Task: estimate the r2SCAN meta-GGA result for triclinic ordered Hg0.5Cd0.5V2O6 (space group #2).
Answer: electron band mass 4.62 m₀

Q: What does revPBE+D3(BJ) give for a two-dimensional structure of tetragonal Si2CO2 (space group #119) (3-layer slab)?
A: The cleavage energy is 0.5 J m-2.